{"compound": "Ba1 Ge2 N4 Sr1", "space_group": "No. 82", "method": "MACE-MPA-0 (machine-learned potential)", "bulk elastic modulus [GPa]": 110}